{"formula": "Cr₇Al", "sg": "No. 139", "xc": "SOGGA", "remark": "doubtful: it includes the strain energy of another functional's geometry", "ΔE_f [eV per atom]": 0.00}
{"formula": "Ca₂Ga₂Se₂S₃", "sg": "No. 164", "xc": "HSE06+D3", "ΔE_f [eV per atom]": -1.49}